We ran DFT-r2SCAN on monoclinic MoFeNi (C2/m) and found that its D(E_F) is 0.71 per eV per atom. When monoclinic Fe₄CoRh (C2/m) is calculated with DFT-r2SCAN, the D(E_F) is 0.45 per eV per atom. We ran DFT-r2SCAN on orthorhombic YPd₂ (Cmcm) and found that its D(E_F) is 0.37 per eV per atom. When orthorhombic YScSb₂ (Pmmn) is calculated with r2SCAN+rVV10, the D(E_F) is 0.14 per eV per atom. When orthorhombic CuPSe₂ (Pnma) is calculated with DFT-r2SCAN, the D(E_F) is 0.34 per eV per atom. When tetragonal HfPd₉Al₂ (P4/mmm) is calculated with DFT-r2SCAN, the D(E_F) is 0.54 per eV per atom. When hexagonal Y₃NiIr₂In₃ (P6̄2m) is calculated with DFT-r2SCAN, the D(E_F) is 0.55 per eV per atom. We ran DFT-r2SCAN on Ca2Pd4CuGa3 (P-4m2) and found that its D(E_F) is 0.36 per eV per atom. When Eu2NiH6 (I4/mmm) is calculated with DFT-r2SCAN, the D(E_F) is 0.56 per eV per atom. We ran DFT-r2SCAN on tetragonal La₄Ni₃Al₁₆ (P4/mmm) and found that its D(E_F) is 0.26 per eV per atom. We ran DFT-r2SCAN on monoclinic Ca₂Pd₂Al₃ (C2/m) and found that its D(E_F) is 0.36 per eV per atom. We ran DFT-r2SCAN on ZrPdCuAl (F-43m) and found that its D(E_F) is 0.36 per eV per atom. We ran DFT-r2SCAN on monoclinic LaNi₃CuZn (P2/m) and found that its D(E_F) is 0.33 per eV per atom. When tetragonal La₂IrZnC (P4/mmm) is calculated with DFT-r2SCAN, the D(E_F) is 0.59 per eV per atom. When TaVB4 (Immm) is calculated with DFT-r2SCAN, the D(E_F) is 0.25 per eV per atom. We ran DFT-r2SCAN on hexagonal CaRh₂Al₉ (P6/mmm) and found that its D(E_F) is 0.13 per eV per atom. When tetragonal Rh₅Pt₃ (P4/mmm) is calculated with DFT-r2SCAN, the D(E_F) is 1.43 per eV per atom. We ran DFT-r2SCAN on tetragonal Sr₄HgTl₃ (I4/mmm) and found that its D(E_F) is 0.58 per eV per atom. We ran DFT-r2SCAN on cubic Co₄AuSe₈ (F4̄3m) and found that its D(E_F) is 0.64 per eV per atom. We ran r2SCAN+rVV10 on monoclinic Cs₃Y₂ThS₆ (C2/m) and found that its D(E_F) is 0.32 per eV per atom. When hexagonal LaRhTe (P6₃/mmc) is calculated with DFT-r2SCAN, the D(E_F) is 0.27 per eV per atom. We ran DFT-r2SCAN on orthorhombic Sc₂Ni (Pnma) and found that its D(E_F) is 1.05 per eV per atom. When tetragonal Ni₅GaP (P4/mmm) is calculated with DFT-r2SCAN, the D(E_F) is 0.14 per eV per atom. We ran DFT-r2SCAN on orthorhombic IrGe₂ (Cmce) and found that its D(E_F) is 0.34 per eV per atom.